We ran r2SCAN+D3(BJ) on Ta2Ti2S5Se3 [P3m1, #156] (at a pressure of 3 GPa) and found that its volume per atom is 19.0 Å³ per atom.